Calculated properties

crystal, space group, functional, "plasma frequency anisotropy (ω_p,max − ω_p,min) [eV]"
LaCu4PO, Cmcm, r²SCAN+rVV10, 4.42
TaLuCN, "P4/nmm, #129", "derived from a sum over the Fermi surface (r²SCAN on LDA's structure, without spin-orbit coupling)", 3.71
Cd6Au7Ta3, "P4/mmm, #123", "derived from a sum over the Fermi surface (r²SCAN on LDA's structure, without spin-orbit coupling)", 3.80
BaRhN, P4/mmm, r²SCAN+D3, 7.78